Computed values

Crystal  Space group  Case  Theory  Result
Co$_7$Sc$_4$Ge$_6$ (100)  #229  terminated by half a plane of Sc$_4$Co$_2$ over Ge  r2SCAN  surface relaxation Δz of the outer Sc atoms (relative to the slab center, outward positive) -0.24 Å; surface relaxation Δz of the outer Co atoms (relative to the slab center, outward positive) -0.23 Å
rhodium (10$\bar{1}$1)  #194  terminated by half a plane of Rh over Rh and Rh  r2SCAN  surface relaxation Δz of the outer Rh atoms (relative to the slab center, outward positive) -0.17 Å
A-type Y2O3  P-3m1  (10-11) surface, ending in half a plane of O over Y  r2SCAN  surface relaxation Δz of the outer O atoms (relative to the slab center, outward positive) -0.55 Å
Ba3PtS2  Immm  (010) surface, ending in Ba3PtS2 over Ba3PtS2  r2SCAN+rVV10  surface relaxation Δz of the outer S atoms (relative to the slab center, outward positive) -0.04 Å; surface relaxation Δz of the outer Ba atoms (relative to the slab center, outward positive) -0.07 Å; surface relaxation Δz of the outer Pt atoms (relative to the slab center, outward positive) -0.07 Å